| Compound | Symmetry | Method | Result |
|---|---|---|---|
| C4H18B2P2 | #14 | r2SCAN+rVV10 | 3p-projected electron count per P site in the occupied bands 2.8 |
| In4P2AsSb | #156 | r2SCAN | volume per atom 28.7 Å^3/atom |